First-principles data

Mg3Ag2P2Se (P4/mmm) was studied in GGA-PBEsol, where its unit cell volume (8 atoms) equals 145.9 Å³ and its volume per atom equals 18.24 Å³.

CoAl₂TeO₈ (#65) was studied in r²SCAN, where its cell volume V equals 226.2 Å³, its number of atoms in the cell equals 24 and its volume per atom equals 9.427 Å³.

Within r²SCAN, MgSc8(SH)6Se2S8 (C2) is found to have a unit-cell volume (Z = 2) of 1278 Å³ and a volume per atom of 20.61 Å³.

samarium oxide (Sm₂O₃) (#12) was studied in BEEF-vdW, where its unit cell volume equals 463.2 Å³ and its number of formula units Z equals 6.

ZnBeP₂Se₆ (#146) was studied in r2SCAN+rVV10, where its unit cell volume (hexagonal axes, Z = 3) equals 654.6 Å³.

Within GGA-PBEsol, Ba₂NiTeO₆ (#225) (remark: not the ground state) is found to have a cell volume of 524.0 Å³, a number of atoms in the cell of 40 and a volume per atom of 13.10 Å³.

In₂SnO₂ (#57) was studied in r2SCAN+rVV10, where its cell volume (Z = 16) equals 1721 Å³ and its volume per atom equals 21.51 Å³.

Within GGA-PBEsol, Ir₂GaSn (#187) is found to have a volume of the conventional unit cell of 70.70 Å³, a number of atoms in the cell of 4 and a volume per atom of 17.68 Å³.

Mg₂Ga₃Al₃ (#47) was studied in r²SCAN, where its cell volume V equals 138.9 Å³ and its number of formula units Z equals 1.

SrPb₄Te₂Se₃ (#8) was studied in r²SCAN, where its volume of the unit cell (20 atoms) equals 643.5 Å³.

HfTiCu (#63) was studied in GGA-PBE, where its unit cell volume (24 atoms) equals 410.6 Å³.

O3-NaScO₂ was studied in LDA, where its volume of the conventional unit cell (hexagonal axes) equals 132.7 Å³ and its number of formula units Z equals 3.